formula  space group  method  remark  result
MgFe5O9  P21/c  r²SCAN+U  -  magnetic moment 0.00 μB/formula unit
PtGeS  P213  r²SCAN+rVV10  -  total spin moment per formula unit 0.00 μB
As2Co9Gd  I41/amd  PBE+U  another spin order may be lower  magnetic moment 2.33 μB per formula unit
Mg3SiTe  P63mc  r²SCAN+rVV10  -  magnetic moment 0.00 μB/formula unit
Ca2GaN  Cmcm  r2SCAN meta-GGA  -  total spin moment 0.00 μB per formula unit
Mo3Co  Pm-3n  r2SCAN meta-GGA  doubtful  magnetic moment 2.19 μB per formula unit
In7O12Y  R3  r2SCAN meta-GGA  -  total magnetic moment 0.00 μB per formula unit
MgNi6Sc12  Im-3  r2SCAN meta-GGA  -  total spin moment 2.45 μB/formula unit
Ge4In4Li3  P-43m  r2SCAN meta-GGA  -  net moment per formula unit 0.00 μB
LaFe2  Fd-3m  DFT-LDA  -  net moment per formula unit 3.03 μB
COsRe2  P63/mmc  DFT (PBEsol)  -  magnetic moment 0.00 μB/formula unit
HgO3Sr2  Amm2  r2SCAN meta-GGA  -  total magnetic moment per formula unit 0.00 μB